DFT results

## rubidium lead cobalt chloride (RbPbCoCl5) (space group C2/c)
r²SCAN+U+rVV10 results
sizes of spin moments (with spin-orbit coupling, Co): 2.59 μB

## Ca2Ir2Zn (space group C2/c)
r²SCAN results
sizes of spin moments (with spin-orbit coupling, Ir): 0.21 μB
net spin moment (with spin-orbit coupling): 0.43 μB per formula unit

## potassium indium vanadium iodide (K2InVI6) (space group R3)
r²SCAN+U+rVV10 results
sizes of spin moments (with spin-orbit coupling, In): 0.26 μB
sizes of spin moments (with spin-orbit coupling, V): 2.70 μB

## Mn-Fe-Pt-Ga compound MnFePtGa (space group Imm2)
r²SCAN results
sizes of spin moments (with spin-orbit coupling, Mn): 3.83 μB
sizes of spin moments (with spin-orbit coupling, Fe): 2.76 μB

## K2TaBr2Cl4 (space group C2/m)
r²SCAN+rVV10 results
sizes of spin moments (with spin-orbit coupling, Ta): 0.53 μB

## chromium zirconium tantalum oxide (Cr2ZrTaO8) (space group Cmmm)
r²SCAN+U results
sizes of spin moments (with spin-orbit coupling, Cr): 2.22 μB
net spin moment (with spin-orbit coupling): 5.00 μB per formula unit

## NpH2Br8 (space group C2/m)
r²SCAN+rVV10 results
sizes of spin moments (with spin-orbit coupling, Np): 1.48 μB

## indium rhenium oxide (In6ReO12) (space group R-3)
r²SCAN results
sizes of spin moments (with spin-orbit coupling, Re): 0.39 μB